Computed values

crystal; symmetry; method; remark; energy of mixing ΔE_mix (reference states: CsAlS2 and CsAlSe2, both in space group Ama2) [meV/atom]
ordered CsAlSe1.5S0.5; Pm; r2SCAN+D4; doubtful: it includes the strain energy of another functional's geometry; -3.458